Calculated properties

crystal & symmetry & theory & result \\
\hline
BaZnCdGa2 & C2 & r²SCAN & volume of the unit cell (Z = 2) 235.4 Å³ \\
Bi$_2$ScAlO$_6$ & P4/mmm, tetragonal & GGA-PBE & volume of the unit cell (10 atoms) 121.9 Å³ \\